Compound; Symmetry; Theory; Best power factor with holes, as a mean over directions, by a model fitted to full matrix elements [μW/(cm K²)]
BaHoAgSe3; Cmcm; a model fitted to full electron-phonon transport (PBEsol, on bands fitted to HSE06's); 3.7
MgAl2SiN4; I-42m; a model fitted to full electron-phonon transport (PBEsol, on bands fitted to HSE06's); 26